DFT-PBEsol gives Mg4PAsI2 in P2/m a cell volume (8 atoms) of 190.6 Å³. DFT (r2SCAN) gives InGaSbBi in I212121 a cell volume (Z = 4) of 537.0 Å³. GFN1-xTB (tight binding) gives SC16 GaAs in Pa-3 a unit-cell volume of 353.2 Å³, a number of atoms in the cell of 16 and a volume per atom of 22.07 Å³. r2SCAN+rVV10 predicts that orthorhombic Ni3GeS in Pnma, orthorhombic has a cell volume (Z = 4) of 256.2 Å³ and a volume per atom of 12.81 Å³. DFT-PBEsol gives tetragonal HfFeAl5 in P4/mmm, tetragonal a volume of the conventional unit cell of 111.1 Å³ and a number of formula units Z of 1. rev-vdW-DF2 predicts that BiSCl in P3m1 has a cell volume V (Z = 1) of 84.02 Å³. DFT (r2SCAN) predicts that rhombohedral Sc2TiB4O in R-3m, rhombohedral has a unit cell volume (hexagonal axes) of 232.1 Å³ and a number of atoms in the cell of 24. PET-MAD-S 1.6 (machine-learned potential) gives hexagonal Zn5Ga in P-6m2, hexagonal a volume of the conventional unit cell of 90.60 Å³ and a number of formula units Z of 1. DFT (r2SCAN) gives monoclinic Ni35IrTe24 in Pm, monoclinic a cell volume V of 1046 Å³ and a number of atoms in the cell of 60. r2SCAN+SOC predicts that tetragonal SrLi2PtPb in I4mm, tetragonal has a unit cell volume of 230.3 Å³ and a number of atoms in the cell of 10. DFT (LDA) predicts that monoclinic SnSeS in P2/m, monoclinic has a unit-cell volume of 138.6 Å³ and a number of formula units Z of 2. DFT (r2SCAN) predicts that rhombohedral CdHg3S2Te2 in R3m, rhombohedral has a unit cell volume (hexagonal axes) of 735.1 Å³ and a number of formula units Z of 3. hybrid DFT (HSE06) gives cubic potassium hexafluoropalladate(IV) in Fm-3m, cubic a conventional cell volume of 585.1 Å³, a number of formula units Z of 4 and a volume per atom of 16.25 Å³. hybrid DFT (HSE06) gives monoclinic Sr2SbAsO6 in C2/m, monoclinic a unit cell volume of 264.9 Å³, a number of formula units Z of 2 and a volume per atom of 13.25 Å³. DFT (r2SCAN) gives triclinic SrMg4AsP7 in P1, triclinic a cell volume V of 262.2 Å³ and a number of formula units Z of 1. r2SCAN+U predicts that KMn(HCO2)3 in C2/c has a volume of the conventional unit cell of 689.9 Å³ and a number of atoms in the cell of 56. SCAN gives AgBa2ReO6 in Fm-3m a volume of the conventional unit cell of 598.8 Å³, a number of atoms in the cell of 40 and a volume per atom of 14.97 Å³. PET-OMat-S (machine-learned potential) gives tetragonal HfTiPd in P4/mmm, tetragonal a volume of the conventional unit cell of 107.2 Å³, a number of formula units Z of 2 and a volume per atom of 17.87 Å³. r2SCAN+U predicts that NaCrO3 in Pnma has a volume of the unit cell (20 atoms) of 197.6 Å³. DFT-PBE gives orthorhombic CaMnF4 in Cmc21, orthorhombic a unit-cell volume (24 atoms) of 346.8 Å³ and a volume per atom of 14.45 Å³. DFT (r2SCAN) predicts that tetragonal Nb2Pt in I4/mcm, tetragonal has a conventional cell volume (Z = 4) of 212.5 Å³ and a volume per atom of 17.71 Å³. DFT (r2SCAN) predicts that tetragonal NiCu2Zn in P4/mmm, tetragonal has a unit-cell volume (4 atoms) of 45.96 Å³. r2SCAN+rVV10 gives Ni4Pd in Immm a volume of the conventional unit cell (Z = 2) of 113.8 Å³. DFT-PBEsol predicts that cubic tantalum in Im-3m, cubic has a unit-cell volume of 35.47 Å³ and a number of atoms in the cell of 2. DFT-PBEsol gives tetragonal K2CdSiO4 in I-4, tetragonal a unit cell volume of 251.4 Å³ and a number of formula units Z of 2. DFT-PBEsol predicts that rhombohedral Co4Pd3 in R-3m, rhombohedral has a unit cell volume (hexagonal axes) of 260.9 Å³, a number of formula units Z of 3 and a volume per atom of 12.42 Å³. MACE-MPA-0 (machine-learned potential) predicts that Sr2MgWO6 in P4/mbm has a unit cell volume of 262.9 Å³ and a number of atoms in the cell of 20. DFT-PBEsol gives tetragonal Ga5PSb4 in I-4, tetragonal a cell volume V (20 atoms) of 531.9 Å³ and a volume per atom of 26.60 Å³. DFT (r2SCAN) gives tetragonal Nb9AsO25 in P4/n, tetragonal a unit cell volume of 947.7 Å³ and a number of formula units Z of 2. DFT (r2SCAN) gives trirutile magnesium tantalate a unit-cell volume of 205.2 Å³, a number of atoms in the cell of 18 and a volume per atom of 11.40 Å³. hybrid DFT (HSE06) gives orthorhombic Y2RuSi in Amm2, orthorhombic a volume of the conventional unit cell of 173.7 Å³ and a number of formula units Z of 2. DFT (r2SCAN) gives cubic NbV6Os in Pm-3, cubic a conventional cell volume (Z = 1) of 112.6 Å³.